First-principles data

TiV2O4 [Cmmm] | r²SCAN | unit cell volume: 149.2 Å³ | number of atoms in the cell: 14
PdAu2Sn4 [R-3m] | r²SCAN | conventional cell volume (hexagonal axes, Z = 3): 482.8 Å³
Y2Sc5GaN8 [P4/mmm] | SevenNet-l3i5 (machine-learned potential) | unit cell volume: 195.9 Å³ | number of formula units Z: 1
Ba2AlOsO6 [Fm-3m] | r²SCAN | volume of the unit cell: 494.8 Å³ | number of atoms in the cell: 40 | volume per atom: 12.37 Å³
TaOsGe [Pnma] | GGA-PBE | unit cell volume: 189.5 Å³ | number of atoms in the cell: 12 | volume per atom: 15.79 Å³
WHfO4 [Cmmm] | MACE-MPA-0 (machine-learned potential) (remark: doubtful: it relaxed to a cell whose proportions differ from the given one's by over 8%) | unit cell volume: 152.1 Å³ | number of atoms in the cell: 12
Y2NiZn [Fm-3m] | r²SCAN | cell volume V: 332.8 Å³ | number of formula units Z: 4 | volume per atom: 20.80 Å³
PtAu3 [I4/mmm] | r²SCAN | conventional cell volume (Z = 2): 135.3 Å³ | volume per atom: 16.91 Å³
GeSi3 [P-4m2] | GGA-PBE | volume of the unit cell: 84.60 Å³ | number of formula units Z: 1 | volume per atom: 21.15 Å³
Zr2Cu2Si3 [Cmcm] | r²SCAN | unit cell volume: 425.6 Å³ | number of formula units Z: 4
WRuNi2 [P4/mmm] | GGA-PBEsol | volume of the conventional unit cell (4 atoms): 49.45 Å³
D022 tantalum trialuminide [I4/mmm] | r²SCAN | cell volume (Z = 2): 125.5 Å³ | volume per atom: 15.69 Å³
Ti3S [R-3c] | GGA-PBEsol | unit cell volume (hexagonal axes): 397.7 Å³ | number of formula units Z: 6
Ag2CO3 [P21/m] | LDA | unit cell volume: 139.2 Å³ | number of atoms in the cell: 12
HgO (mercury oxide) [R3m] | PET-OMAD-S (machine-learned potential) | cell volume V (hexagonal axes, Z = 9): 302.2 Å³
Ni3AgCu4In4 [P3m1] | PET-OMat-S (machine-learned potential) | unit cell volume: 183.0 Å³ | number of formula units Z: 1
Ta3TiC2 [P-3m1] | GGA-PBEsol | unit cell volume (Z = 2): 160.4 Å³
LaI3 (lanthanum triiodide) [P63/m] | r²SCAN | unit cell volume (8 atoms): 328.6 Å³
Ba2MnO4 [I4/mmm] | r²SCAN+U | unit cell volume (Z = 2): 204.7 Å³ | volume per atom: 14.62 Å³
SnWO5 [Cc] | MS2 | unit-cell volume: 335.0 Å³ | number of atoms in the cell: 28
Sr2Au9Bi [R-3m] | r²SCAN | unit cell volume (hexagonal axes): 780.1 Å³ | number of atoms in the cell: 36
MgCdHgTe3 [Imm2] | PET-MAD-S 1.6 (machine-learned potential) | volume of the conventional unit cell: 417.4 Å³ | number of atoms in the cell: 12 | volume per atom: 34.78 Å³
Heusler Ru2TiGa [Fm-3m] | r²SCAN | unit cell volume: 222.6 Å³ | number of atoms in the cell: 16
NiCo2Si2 [P3m1] | HSE | unit cell volume: 57.11 Å³ | number of atoms in the cell: 5
MgCd2Cu3O6 [P3m1] | MACE-MPA-0 (machine-learned potential) | unit-cell volume: 156.7 Å³ | number of atoms in the cell: 12
Rh2ZnIn [P4/mmm] | LDA | unit cell volume (4 atoms): 57.41 Å³
ZnGePAs [R3m] | r²SCAN+SOC | volume of the unit cell (hexagonal axes): 256.7 Å³ | number of formula units Z: 3
Ca5Au4In [P4/mmm] | GGA-PBEsol | unit-cell volume (10 atoms): 237.5 Å³
BaLaCuS4 [I4mm] | HSE | unit cell volume: 312.1 Å³ | number of formula units Z: 2 | volume per atom: 22.29 Å³
Al2O3 (aluminium oxide) [R-3] | r²SCAN+D3(BJ) | unit cell volume (hexagonal axes): 265.2 Å³ | number of atoms in the cell: 30
InSb (indium(III) antimonide) [Pmmn] | MACE-MPA-0 (machine-learned potential) | volume of the conventional unit cell: 113.3 Å³ | number of formula units Z: 2
SrBF5 [Amm2] | PET-MAD-S 1.6 (machine-learned potential) | volume of the conventional unit cell (Z = 2): 170.8 Å³